DFT results

With band alignment in G0W0 (on r²SCAN's bands), we obtain for a (010)-oriented Mg2InSbN4 surface (Pmn21, #31) a surface ionisation potential of the most stable crystal face from one-shot GW of 6.25 eV and a surface G0W0 electron affinity of 3.70 eV.